Within HSE06 hybrid DFT, Ba₄ThHf₃O₁₂ [P4/mnc] is found to have a volume of the unit cell (Z = 2) of 619.2 Å³.
Tl₃NpTe₄ [Cmmm] was studied in r2SCAN+rVV10, where its unit cell volume equals 549.4 Å³, its number of formula units Z equals 2 and its volume per atom equals 34.34 Å³.
CaCuSi₃ [I4mm] was studied in HSE06 hybrid DFT, where its unit cell volume (10 atoms) equals 170.7 Å³.
CsZnAs [P-6m2] was studied in r2SCAN+SOC, where its conventional cell volume equals 92.00 Å³ and its number of formula units Z equals 1.
RhO₂F₆ [P-1] was studied in MACE-MPA-0+D3(BJ) (machine-learned potential), where its volume of the conventional unit cell (Z = 1) equals 143.9 Å³.
Within r2SCAN+rVV10, CsNbSeS₂ [P-1] is found to have a cell volume of 298.4 Å³ and a number of formula units Z of 2.
In4Sb3As [I-42m] was studied in GGA-PBEsol, where its cell volume (16 atoms) equals 409.2 Å³.
Within GGA-PBEsol, LaScNiO₄ [I4mm] is found to have a conventional cell volume of 162.6 Å³ and a number of atoms in the cell of 14.
SnS (stannous sulfide) [P3m1] was studied in r2SCAN+rVV10, where its volume of the unit cell (Z = 1) equals 55.33 Å³.
Within rev-vdW-DF2, AsF₃ (trifluoroarsine) [Ama2] is found to have a volume of the unit cell of 258.0 Å³ and a number of formula units Z of 4.
Within r2SCAN meta-GGA, MgZn3O4 [Pmm2] is found to have a conventional cell volume of 94.38 Å³ and a number of atoms in the cell of 8.
Within optB88-vdW, Ti₃S₂Se₄ [P-3m1] is found to have a cell volume V of 189.7 Å³ and a number of atoms in the cell of 9.
V₆WSi [Pm-3] was studied in rev-vdW-DF2, where its volume of the unit cell (Z = 1) equals 107.3 Å³.
Sb₂Si₂O₇ [C2/m] was studied in GGA-PBEsol (remark: doubtful: it relaxed to a cell whose proportions differ from the given one's by over 8%), where its cell volume V (Z = 2) equals 287.2 Å³.
Within PET-OMAD-S (machine-learned potential), Hf₆In₂N [P-3m1] is found to have a cell volume V (9 atoms) of 171.0 Å³.
Ta3PtSi4 [Pm] was studied in r2SCAN meta-GGA, where its unit cell volume (Z = 1) equals 122.0 Å³.
Sc₂SiSe [R-3m] was studied in r2SCAN-L, where its volume of the unit cell (hexagonal axes) equals 246.5 Å³ and its number of atoms in the cell equals 12.
Within PET-MAD-S 1.6 (machine-learned potential), ordered In₀.₅Al₀.₅P [P-4m2] is found to have a cell volume (4 atoms) of 91.87 Å³.
GaAl3N4 [I-42m] was studied in GGA-PBEsol, where its cell volume V equals 171.1 Å³ and its number of formula units Z equals 2.
Cd₃Zn₅S₆Se₂ [P3m1] was studied in Stillinger-Weber (force field), where its unit cell volume equals 356.2 Å³, its number of formula units Z equals 1 and its volume per atom equals 22.26 Å³.
Within EAM (force field), Pt₂NiCu₉ [P4/mmm] is found to have a conventional cell volume of 140.3 Å³, a number of formula units Z of 1 and a volume per atom of 11.69 Å³.
Within r2SCAN+rVV10, CsBaBr3 [Pnma] is found to have a unit cell volume (20 atoms) of 879.4 Å³.
Nb₂Cr₄C₃ [P4/nmm] was studied in r2SCAN meta-GGA, where its cell volume V (72 atoms) equals 848.9 Å³.
Au₂CSe [Pc] was studied in r2SCAN+rVV10, where its cell volume equals 854.4 Å³ and its number of formula units Z equals 12.
SrGdAgSe₂S [Cmcm] was studied in r2SCAN+rVV10, where its cell volume (Z = 4) equals 587.5 Å³ and its volume per atom equals 24.48 Å³.
Within revPBE+D3, hcp osmium is found to have a unit cell volume (2 atoms) of 27.78 Å³ and a volume per atom of 13.89 Å³.
Within GGA-PBEsol, AlBNAs [R3m] is found to have a volume of the unit cell (hexagonal axes) of 148.6 Å³, a number of formula units Z of 3 and a volume per atom of 12.38 Å³.
Within PBE0, Sr₂CuTaO₆ [R-3] is found to have a volume of the conventional unit cell (hexagonal axes) of 363.0 Å³ and a number of atoms in the cell of 30.
NiSe (nickel monoselenide) [P4/nmm] was studied in DFT-LDA, where its cell volume V equals 64.44 Å³ and its number of formula units Z equals 2.
NaPrTiO4 [P4/nmm] was studied in r2SCAN meta-GGA, where its cell volume V equals 182.0 Å³, its number of atoms in the cell equals 14 and its volume per atom equals 13.00 Å³.
zinc-blende SiGe [F-43m] was studied in PET-MAD-S 1.6 (machine-learned potential), where its unit-cell volume equals 171.3 Å³ and its number of atoms in the cell equals 8.
BaAl₃Si [I4mm] was studied in TM, where its cell volume V (10 atoms) equals 216.3 Å³.